Computed values

Q: What does GGA-PBEsol give for Cu6ZnGa [P-6m2]?
A: The wavenumber of the lowest-lying optical phonon at the Brillouin zone centre (negative if imaginary) is 108.4 cm^-1, the ρab (phonon-limited, 300 K) is 4.965 uOhm cm, the ρph(300 K) along c is 3.410 uOhm cm, the λep is 0.228 and the electronic MFP λe (T = 300 K) is 20.96 nm.

Task: estimate the rVV10 result for C6H12N2S4 [P-1].
Answer: wavenumber of the lowest-lying optical phonon at the Brillouin zone centre (negative if imaginary) 70.67 cm^-1, threshold energy for strong absorption (10 per micrometer) 1.091 eV, reflectivity at 589 nm 18.08 %, refractive index at 589 nm 2.182, optical extinction coefficient at a wavelength of 589 nm 0.728 and refractive index at 193 nm 2.024

Task: estimate the r²SCAN result for silicon carbide [P42/mnm] ([100] axis strained uniaxially by -1%).
Answer: wavenumber of the lowest-lying optical phonon at the Brillouin zone centre (negative if imaginary) 154.0 cm^-1, average κL at 300 K 427.3 W/(m·K), lattice thermal conductivity perpendicular to the c axis at 300 K 363.4 W/(m·K), c-axis component of the lattice thermal conductivity tensor at 300 K 555.2 W/(m·K) and orientation-averaged phonon thermal conductivity at 300 K for isotopically pure material 467.2 W/(m·K)
When unstrained SiC (6H, P63mc) is measured, the thermal conductivity is 273 W/(m K) (single crystal, along c, 300 K, semi-insulating). When unstrained SiC (phase not stated) is measured, the thermal conductivity is 4.9 W/(cm K), or 490 W/(m K) (approximate). When unstrained SiC (α, P63mc) is measured, the thermal conductivity is 490 W/(m K) (in the basal plane).

Task: estimate the PET-OMAD-S (machine-learned potential) result for zincblende zinc oxide ([001] axis strained uniaxially by +1.2%).
Answer: wavenumber of the lowest-lying optical phonon at the Brillouin zone centre (negative if imaginary) 376.0 cm^-1

Q: What does vdW-DF2 give for GeZr2S3Se3 [P3m1] (ε_biax = +1.5% in the (10-10) plane)?
A: The wavenumber of the lowest-lying optical phonon at the Brillouin zone centre (negative if imaginary) is 15.26 cm^-1.

Task: estimate the HSE result for BaMgSi3 [I-4m2].
Answer: wavenumber of the lowest-lying optical phonon at the Brillouin zone centre (negative if imaginary) 117.2 cm^-1

Q: What does PET-OMat-S (machine-learned potential) give for Be2Zn3Se3TeS [Cm]?
A: The wavenumber of the lowest-lying optical phonon at the Brillouin zone centre (negative if imaginary) is 62.38 cm^-1.

Q: What does r²SCAN give for Cu2HgIn2Se3S2 [Cm]?
A: The wavenumber of the lowest-lying optical phonon at the Brillouin zone centre (negative if imaginary) is 24.25 cm^-1.

Task: estimate the GGA-PBEsol result for MgY4Se7 [Cm] (uniaxial strain ∥ [010]: +3%, transverse dimensions constant).
Answer: wavenumber of the lowest-lying optical phonon at the Brillouin zone centre (negative if imaginary) 42.40 cm^-1

Q: What does r²SCAN give for Cd2Mg5O7 [R3m]?
A: The wavenumber of the lowest-lying optical phonon at the Brillouin zone centre (negative if imaginary) is 33.35 cm^-1, the average electronic part of the relative permittivity is 3.454 and the n_avg (long-wavelength limit, mean over directions) is 1.858.

Q: What does GGA-PBEsol give for LaSc2AlN4 [Pmmm] (lattice fixed to that of YSc2AlN4)?
A: The wavenumber of the lowest-lying optical phonon at the Brillouin zone centre (negative if imaginary) is -416.9 cm^-1.

Q: What does GGA-PBEsol give for Ti2Zn2NiCuAl2 [P-4m2]?
A: The wavenumber of the lowest-lying optical phonon at the Brillouin zone centre (negative if imaginary) is 54.68 cm^-1, the ρab (phonon-limited, 300 K) is 48.00 uOhm cm, the ρph(300 K) along c is 47.00 uOhm cm, the λep is 0.593 and the electronic MFP λe (T = 300 K) is 3.163 nm.